Computed values

[r²SCAN+rVV10] BaSnS2 [C2/c] (remark: the crystal is unstable): decomposition energy for release of solid S = 1.04 eV per S atom
[r²SCAN+rVV10] Ba2SnTeS2 [Cm] (remark: the crystal is unstable): decomposition energy for release of solid S = 0.88 eV per S atom